InGaO$_{3}$ (R$\bar{3}$, rhombohedral), temperature: 300, bands: hse06, carriers: electrons, doping: 19
functional: AMSET (r2SCAN's bands fitted to HSE06's, with spin-orbit coupling)
AMSET-predicted Seebeck coefficient α at room temperature for 10¹⁹ cm⁻³ electron doping: -103 μV/K
maximum n-type power factor at room temperature (AMSET): 3.7 μW/(cm K²)
AMSET-calculated best-axis power factor (PF) at room temperature, maximized over electron concentration: 3.8 μW/(cm K²)
thermoelectric power factor (PF) anisotropy ratio, best/worst axis, with electron doping optimised for the best axis (AMSET, T = 300 K): 1.0
maximum n-type thermoelectric figure of merit at room temperature for an assumed κ$_{L}$: 0.11